{"formula": "TiNbCN", "sg": "R3m", "xc": "vdW-DF", "unit cell volume (hexagonal axes, 12 atoms) [Å³]": 130.4}
{"formula": "TiTaC2", "sg": "R-3m", "xc": "r2SCAN meta-GGA", "unit cell volume (hexagonal axes) [Å³]": 127.8, "number of formula units Z": 3, "volume per atom [Å³]": 10.65}